Calculated properties

formula, symmetry, method, remark, result
V2MoO8(010) contacted by LuMg(110), -, r2SCAN+rVV10 with HSE06 band edges, this method failed a lab check: a barrier's change between two metals on one substrate, electron barrier -0.179 eV; hole barrier 2.13 eV
triclinic TlC4O2F2, "P-1, no. 2", HSE, doubtful: it relaxed to a cell whose proportions differ from the given one's by over 8%, theoretical smallest direct gap 4.566 eV
tetragonal Y4PtIn3, "P4/mmm, no. 123", r²SCAN, -, states at the Fermi level 0.52 per eV per atom
tetragonal NaBa2LaF8, "I-4m2, no. 119", r²SCAN, -, theoretical band gap 7.4 eV